r2SCAN predicts that P3Sr in No. 12 has a hull distance of 0.0 meV per atom, a cohesive energy of 3.77 eV atom⁻¹, an electronic DOS g(EF) of 0.006 per eV per atom, a band value of the electronic specific heat coefficient of 0.056 mJ/(mol K²) and a mass per unit volume of 3.36 g/cc.
r2SCAN predicts that Au3Ca2In4 in No. 62 has a hull distance of 0.0 meV per atom, a cohesive energy of 3.30 eV atom⁻¹, an electronic DOS g(EF) of 0.40 per eV per atom, a band value of the electronic specific heat coefficient of 8.55 mJ/(mol K²), a mass per unit volume of 8.90 g/cc and a DFT+SOC formation energy of -0.642 eV atom⁻¹.
r2SCAN predicts that VFeZn2 in I4/mmm has a hull distance of 47 meV per atom, a cohesive energy of 3.13 eV atom⁻¹, an electronic DOS g(EF) of 0.47 per eV per atom, a band value of the electronic specific heat coefficient of 4.48 mJ/(mol K²) and a mass per unit volume of 7.49 g/cc.
r2SCAN predicts that AuCa3 in No. 11 has a hull distance of 38 meV per atom, a cohesive energy of 2.88 eV atom⁻¹, an electronic DOS g(EF) of 0.85 per eV per atom, a band value of the electronic specific heat coefficient of 8.04 mJ/(mol K²), a mass per unit volume of 3.89 g/cc and a DFT+SOC formation energy of -0.475 eV atom⁻¹.